Computed values

At the r2SCAN level, Rh2SnAs (space group P2_1/m) shows a mean Bader charge (Rh) of -0.37 e, a mean Bader charge (Sn) of 0.61 e and a mean Bader charge (As) of 0.13 e.
At the r2SCAN level, Sc5Ag (space group Cm) shows a mean Bader charge (Ag) of -2.19 e.
At the r2SCAN level, Sn4(PO4)3 (space group R3c) shows a mean Bader charge (Sn) of 1.57 e, a mean Bader charge (P) of 3.88 e and a mean Bader charge (O) of -1.49 e.
At the r2SCAN level, SrPd4SbAs2 (space group P4/mmm) shows a mean Bader charge (Sr) of 1.43 e, a mean Bader charge (Pd) of -0.30 e, a mean Bader charge (Sb) of 0.50 e and a mean Bader charge (As) of -0.36 e.
At the r2SCAN level, Ca2YbRuO6 (space group P2_1/c) shows a mean Bader charge (Ca) of 1.60 e, a mean Bader charge (Yb) of 2.11 e, a mean Bader charge (Ru) of 2.15 e and a mean Bader charge (O) of -1.24 e.
At the r2SCAN level, TiNb5Pt2 (space group P-4m2) shows a mean Bader charge (Ti) of 1.22 e, a mean Bader charge (Nb) of 0.64 e and a mean Bader charge (Pt) of -2.21 e.
At the r2SCAN+U level, YMnCrO5 (space group P2_1/c) shows a mean Bader charge (Y) of 2.28 e, a mean Bader charge (Mn) of 1.84 e, a mean Bader charge (Cr) of 2.03 e and a mean Bader charge (O) of -1.23 e.
At the r2SCAN level, Y3Ru4Ge13 (space group Pm-3n) shows a mean Bader charge (Y) of 1.74 e, a mean Bader charge (Ru) of -0.81 e and a mean Bader charge (Ge) of -0.15 e.
At the r2SCAN level, Y2PdSi3 (space group P6/mmm) shows a mean Bader charge (Y) of 1.72 e, a mean Bader charge (Pd) of -1.47 e and a mean Bader charge (Si) of -0.66 e.
At the r2SCAN level, Zr8O2N (space group P-3m1) shows a mean Bader charge (Zr) of 0.62 e, a mean Bader charge (O) of -1.48 e and a mean Bader charge (N) of -1.97 e.
According to r2SCAN+rVV10, K2GaI3 (space group Immm) has a mean Bader charge (K) of 0.82 e, a mean Bader charge (Ga) of 0.58 e and a mean Bader charge (I) of -0.74 e.
According to r2SCAN+U, K4Ce3VO8 (space group R-3m) has a mean Bader charge (K) of 0.81 e, a mean Bader charge (Ce) of 2.13 e, a mean Bader charge (V) of 1.51 e and a mean Bader charge (O) of -1.39 e.
According to r2SCAN, K3PmSm2O6 (space group C2/m) has a mean Bader charge (K) of 0.81 e, a mean Bader charge (Pm) of 2.10 e, a mean Bader charge (Sm) of 2.10 e and a mean Bader charge (O) of -1.45 e.
According to r2SCAN, Rh3PtSn (space group P-1) has a mean Bader charge (Rh) of -0.16 e, a mean Bader charge (Pt) of -0.43 e and a mean Bader charge (Sn) of 0.91 e.
According to r2SCAN+rVV10, LaHBr2 (space group P6_3/mmc) has a mean Bader charge (La) of 1.92 e, a mean Bader charge (H) of -0.60 e and a mean Bader charge (Br) of -0.66 e.
At the r2SCAN level, LaRuZn2 (space group Pnma) shows a mean Bader charge (La) of 1.31 e, a mean Bader charge (Ru) of -1.02 e and a mean Bader charge (Zn) of -0.15 e.
At the r2SCAN level, La2Au (space group Pnma) shows a mean Bader charge (La) of 1.11 e and a mean Bader charge (Au) of -2.22 e.
At the r2SCAN level, CsLiCdP2O7 (space group Pmc21) shows a mean Bader charge (Cs) of 0.91 e, a mean Bader charge (Li) of 0.90 e, a mean Bader charge (Cd) of 1.41 e, a mean Bader charge (P) of 3.86 e and a mean Bader charge (O) of -1.56 e.
According to r2SCAN, Pt2CuAg (space group R-3m) has a mean Bader charge (Pt) of -0.29 e, a mean Bader charge (Cu) of 0.37 e and a mean Bader charge (Ag) of 0.20 e.
At the r2SCAN level, Hf3Ir5B2 (space group P4/mbm) shows a mean Bader charge (Hf) of 1.91 e, a mean Bader charge (Ir) of -1.13 e and a mean Bader charge (B) of -0.04 e.
According to r2SCAN, MgAg7 (space group Fm-3m) has a mean Bader charge (Mg) of 1.55 e and a mean Bader charge (Ag) of -0.22 e.
According to r2SCAN+rVV10, Rb2Tl2PbBr6 (space group C2/m) has a mean Bader charge (Rb) of 0.84 e, a mean Bader charge (Tl) of 0.68 e, a mean Bader charge (Pb) of 1.19 e and a mean Bader charge (Br) of -0.70 e.
At the r2SCAN level, Ca2Ag2Au (space group C2/m) shows a mean Bader charge (Ca) of 1.40 e, a mean Bader charge (Ag) of -0.81 e and a mean Bader charge (Au) of -1.16 e.
According to r2SCAN, Au4ZnIn2Sn3 (space group P3m1) has a mean Bader charge (Au) of -0.90 e, a mean Bader charge (Zn) of 0.46 e, a mean Bader charge (In) of 0.67 e and a mean Bader charge (Sn) of 0.60 e.